DFT results

Ba2LaZn2TaO8 in #123; r²SCAN; shear elastic modulus 78.1 GPa; Young's modulus (Y) 199 GPa; Poisson coefficient 0.28; ρ 7.35 g/cm^3; incompressibility K 146 GPa; universal anisotropy index A^U 0.33